With DFT-r2SCAN, we obtain for the Hf-Ni-Sn compound Hf₂NiSn [P2₁/m, #11] a spectral extent of optical hyperbolicity of 0.00 eV and an interband ε_2 averaged over 800–2500 nm of 33.
Calculations on Zr₁₀Si₃Sb₃ [P6̄2m, #189] with DFT-r2SCAN yield a Zr 4d contribution to N(E_F) in states per eV per Zr atom of 0.77, a Si 3p contribution to N(E_F) in states per eV per Si atom of 0.080, a Sb 5s contribution to N(E_F) in states per eV per Sb atom of 0.012 and a Sb 5p contribution to N(E_F) in states per eV per Sb atom of 0.060.
With r2SCAN+rVV10, we obtain for sodium strontium mercury antimonide (Na₂SrHgSb₂) [Pmc2₁, #26] an energy separation between the two highest valence bands of 0.10 eV.
With PBEsol with the coupling to phonons, we obtain for lanthanum niobium silicide (LaNbSi₃) [I4mm, #107] an electronic heat capacity coefficient γ_el of 11.67 mJ/(mol K²).
With HISS, we obtain for Ni5SbTe2 [I4/mmm] a calculated bandgap of 0.00 eV.
Calculations on the (101) surface of thallium hafnium oxide (Tl₂HfO₃) [Pnma, #62] with r2SCAN+rVV10 yield a surface IP of 5.03 eV.
With r2SCAN with spin–orbit coupling, we obtain for electrons in HgVO3 [P-1] a S (900 K, doping 1e+18 cm⁻³) of -772 μV K⁻¹, a S (900 K, doping 1e+19 cm⁻³) of -574 μV K⁻¹, a S (900 K, doping 1e+20 cm⁻³) of -376 μV K⁻¹ and a S (900 K, doping 1e+21 cm⁻³) of -184 μV K⁻¹.
Calculations on O vacancy in Ba(OH)Br [Pnma] with DFT-HSE06 (remark: further charges may be stable) yield a (2+/0) defect level above the top of the valence band of 2.27 eV and a (2+/0) defect level below the bottom of the conduction band of 3.48 eV.
Calculations on the (110) surface of Ti-W compound TiW₂ [I4/mmm, #139] (11.1 Å slab) with DFT-r2SCAN yield a calculated bandgap of 0.00 eV.
Calculations on Hf3RhAu2Al3 [P-62m] with DFT-r2SCAN yield a position of the reflectivity dip of 480 nm and a dip reflectance of 44 %.
With DFT-r2SCAN, we obtain for CH2O2F2 [C2/c] a theoretical density of 2.03 g/cm^3, an energy above the convex hull of competing phases of 118 meV atom⁻¹ and an E_coh of 4.23 eV atom⁻¹.
With r2SCAN+U, we obtain for cubic Rb₂KFeF₆ a volume magnetization μ_0M of 0.33 T.
Calculations on sodium metagallate [Pna2₁, #33] with r2SCAN+rVV10 yield a bulk modulus of 83 GPa.
With r2SCAN+rVV10 shifted to the HSE06 gap, we obtain for cesium niobium bromide (Cs₃Nb₂Br₉) [P6₃/mmc, #194] a calculated E_onset − E_g of 0.03 eV, a direct absorption edge (α = 10 μm⁻¹) of 1.28 eV, an absorption coefficient at 589 nm from direct transitions of 1.4 per μm and a maximum theoretical PV efficiency for a 0.5-micrometer-thick absorber (direct absorption only) of 24.0 %.
With r2SCAN+rVV10, we obtain for the Lu-Au-Bi compound Lu₃Au₃Bi₄ [I4̄3d, #220] a G of 38 GPa and a Young's modulus E of 98 GPa.
With DFT-r2SCAN, we obtain for sulvanite-type copper niobium sulfide a mean net atomic charge of Cu from Bader analysis of 0.49 e, a mean net atomic charge of Nb from Bader analysis of 1.72 e and a mean net atomic charge of S from Bader analysis of -0.79 e.